When hexagonal ErNi2Al3 in P6/mmm is calculated with r2SCAN meta-GGA, the unscreened intraband plasma energy is 4.13 eV, the lowest principal unscreened plasma frequency is 3.69 eV, the lowest volume plasmon energy Ep is 15.82 eV, the −Re(ε)/Im(ε) at a wavelength of 633 nm is 0.03, the αs (opaque sample) is 39 % and the fraction of daylight transmitted by a 10-nm-thick film is 31 %.

When tetragonal Ca5Ni2Sb in I4/mcm is calculated with r2SCAN meta-GGA, the unscreened intraband plasma energy is 2.14 eV, the lowest principal unscreened plasma frequency is 1.34 eV, the lowest volume plasmon energy Ep is 11.20 eV, the αs (opaque sample) is 53 %, the fraction of daylight transmitted by a 10-nm-thick film is 40 % and the hyperbolic bandwidth is 0.00 eV.

We ran r²SCAN+U on monoclinic Na5CeO4 in C2/m and found that its unscreened intraband plasma energy is 1.55 eV, its lowest principal unscreened plasma frequency is 0.25 eV, its lowest volume plasmon energy Ep is 1.48 eV, its interband transition threshold is 3.25 eV, its width of the transparency window above the plasmon is 1.77 eV and its αs (opaque sample) is 79 %.

When orthorhombic Sr3Bi2O in Cmcm is calculated with r²SCAN+rVV10, the unscreened intraband plasma energy is 4.34 eV, the lowest principal unscreened plasma frequency is 0.11 eV, the lowest volume plasmon energy Ep is 2.54 eV, the width of the transparency window above the plasmon is 0.24 eV, the αs (opaque sample) is 50 % and the fraction of daylight transmitted by a 10-nm-thick film is 77 %.

We ran r2SCAN meta-GGA on monoclinic InGa3Bi in C2/m and found that its unscreened intraband plasma energy is 5.62 eV, its lowest principal unscreened plasma frequency is 4.34 eV, its lowest volume plasmon energy Ep is 13.08 eV, its −Re(ε)/Im(ε) at a wavelength of 633 nm is 1.3, its αs (opaque sample) is 17 % and its fraction of daylight transmitted by a 10-nm-thick film is 12 %.

We ran r2SCAN meta-GGA on orthorhombic TiMoB2 in Pmc2_1 and found that its unscreened intraband plasma energy is 2.89 eV, its lowest principal unscreened plasma frequency is 2.62 eV, its lowest volume plasmon energy Ep is 22.86 eV, its αs (opaque sample) is 44 %, its fraction of daylight transmitted by a 10-nm-thick film is 21 % and its hyperbolic bandwidth is 0.00 eV.

We ran r2SCAN meta-GGA on trigonal Sc3ZrCu8 in P3m1 and found that its unscreened intraband plasma energy is 3.44 eV, its lowest principal unscreened plasma frequency is 2.98 eV, its lowest volume plasmon energy Ep is 13.13 eV, its −Re(ε)/Im(ε) at a wavelength of 633 nm is 0.33, its αs (opaque sample) is 36 % and its fraction of daylight transmitted by a 10-nm-thick film is 28 %.

When tetragonal YAu2Zn9 in I4_1/amd is calculated with r2SCAN meta-GGA, the unscreened intraband plasma energy is 4.22 eV, the lowest principal unscreened plasma frequency is 3.68 eV, the lowest volume plasmon energy Ep is 12.37 eV, the −Re(ε)/Im(ε) at a wavelength of 633 nm is 0.26, the αs (opaque sample) is 34 % and the fraction of daylight transmitted by a 10-nm-thick film is 16 %.